DFT results

At the HSE06+D3(BJ) level, BiAsSe [C2/m] (at 1 GPa) shows a lowest zone-center optical phonon frequency (negative if imaginary) of -67.70 cm-1.

At the PBEsol+DMFT level, Pd3FeZn2 [P4/mmm] shows a highest long-lived on-site d-electron moment in the paramagnetic (PM) phase of 2.829 μB and a largest instantaneous d-electron local moment of 2.929 μB.

According to DFT (r2SCAN), NdHO [P4/nmm] has a mean atoms-in-molecules (AIM) basin volume for Nd of 17.6 Å^3, a mean atoms-in-molecules (AIM) basin volume for O of 15.6 Å^3 and a mean atoms-in-molecules (AIM) basin volume for H of 10.2 Å^3.

At the r2SCAN+rVV10 level, Sn5TeS4 [C2/m] shows a perceptual lightness L* of 81, an a* of 1, a CIELAB b* (+ yellow, − blue) of -2 and a colour coordinate C* (CIELAB) of 2.

At the DFT (r2SCAN) level, PtAgZn6 [P-6m2] shows a width of the hyperbolic frequency range of 0.00 eV and an average interband contribution to Im(ε) in the 800–2500 nm range of 28.

At the DFT (r2SCAN) level, NbVMn4 [P1] (remark: the magnetic order is undecided) shows a magnetic moment per atom of 0.16 Bohr magnetons per atom.

At the r2SCAN+U level, Ba5Nd8Mn4O21 [I4/m] shows a B0 of 115 GPa.

At the r2SCAN+rVV10 with HSE06 band edges level, a F_Se center in BaAg2GeSe4 [I222] (in the growth that favours it most) shows a formation energy E_f of the defect with charge +1 for a Fermi level at the top of the valence band of 1.57 eV and a formation energy E_f of the defect with charge -1 for a Fermi level at the top of the valence band of 2.03 eV.